{"compound": "V12IrAl3", "space_group": "Pmmm", "method": "r2SCAN", "Fermi-level density of states g(EF) in the presence of SOC [per eV per atom]": 1.18, "cohesive energy with SOC [eV/atom]": 4.83}
{"compound": "film of monoclinic HfZrO4(001) [ferroelectric hafnia (100)] on HfO2(010) (Pbca)", "method": "r2SCAN+rVV10 with HSE06 band edges", "valence band offset of the film with respect to the substrate [eV]": 0.285, "conduction band offset of the film with respect to the substrate [eV]": -0.00469}
{"compound": "AuBa2O2Cl", "space_group": "R-3m, No. 166", "system": "+2% equibiaxial strain in (11-20)", "method": "r2SCAN", "remark": "without LO-TO splitting", "highest Γ-point phonon frequency [cm⁻¹]": 581}
{"compound": "HfScCa2P4", "space_group": "P2/m, No. 10", "method": "r2SCAN", "imaginary part of the interband dielectric function at 3 eV": 5.3, "imaginary part of the interband dielectric function at 5 eV": 9.1}
{"compound": "Hf2ZrNi4Sb4", "space_group": "I-42m", "method": "DD-RSH-CAM", "computed largest eigenvalue gap in the neighborhood of the Fermi level [eV]": 0.537, "computed ε(lowest unoccupied) − ε(highest occupied) [eV]": 0.537}
{"compound": "K(110)/Nb3B2(100)", "method": "r2SCAN+rVV10", "work of interfacial separation [J/m²]": 1.00, "d_min (film–substrate) [angstrom]": 3.05, "work function difference (film minus the substrate) [eV]": -1.54}
{"compound": "Mn4MgO8", "space_group": "R-3m, No. 166", "method": "r2SCAN+U", "Pugh's ratio B/G": 1.54, "longitudinal sound velocity [km s⁻¹]": 6.83, "speed of sound (transverse waves) [km s⁻¹]": 4.03, "average sound velocity [km s⁻¹]": 4.47, "ΘD [K]": 594, "minimum lattice contribution to the thermal conductivity [W/(m·K)]": 1.7}
{"compound": "CoRh2Ir2", "space_group": "Immm", "method": "r2SCAN", "ħω_p [eV]": 5.50, "vF,rms [×10⁵ m/s]": 3.78, "ρ0 × λ [×10⁻¹⁶ Ω m²]": 6.72, "minimum unscreened plasma frequency [eV]": 4.19, "largest principal value of ωp [eV]": 6.98, "product of resistivity and electron mean free path along the most favourable axis [×10⁻¹⁶ Ω m²]": 4.55}
{"compound": "ordered Ge0.75Si0.25O2", "space_group": "P3221, No. 154", "system": "F_O defect, 6c lattice site at (0.19, 0.55, 0.92) in reduced coordinates", "method": "r2SCAN with HSE06 band edges", "charge-state transition level (-/+) referenced to the VBM [eV]": 3.98, "charge-state transition level (-/+) under the CBM [eV]": 1.87}
{"compound": "Zn2IrY8", "space_group": "C2/m, No. 12", "system": "(110) face, 4.8 Å thick film", "method": "PBEsol", "DOS near EF (about ±0.2 eV) [states/eV per atom]": 1.238}
{"compound": "Ti3O2", "space_group": "R-3c", "system": "(01-12) surface", "method": "r2SCAN", "work function φ [eV]": 2.91}
{"compound": "C6H12N2O4", "space_group": "P-1", "system": "at 1 GPa", "method": "LC-ωPBE", "computed lowest direct band-gap energy E_dir [eV]": 10.52}
{"compound": "Sr3Ca5Mn8O24", "space_group": "P4/mmm", "method": "r2SCAN+U", "energy above the convex hull [meV atom⁻¹]": 44, "density [g/cc]": 5.05}
{"compound": "RhTlK2F6", "space_group": "Fm-3m, No. 225", "method": "r2SCAN", "electron occupation of the 4d subshell per rhodium atom": 7.1, "rhodium 4d band centre (filled states only, valence band top at zero) [eV]": -1.65, "electron occupation of the 2p subshell per fluorine atom": 5.6, "fluorine 2p band centre (filled states only, valence band top at zero) [eV]": -4.24}
{"compound": "Ti6AgIn5", "space_group": "Cmmm", "method": "r2SCAN", "largest sphere-integrated spin magnetic moment [μB]": 1.09, "E(best non-AM order) − E(best AM order) [meV per magnetic atom]": -45}
{"compound": "SnIn3O6", "space_group": "R3, No. 146", "method": "r2SCAN", "modulus of rigidity [GPa]": 57, "Young's modulus [GPa]": 154}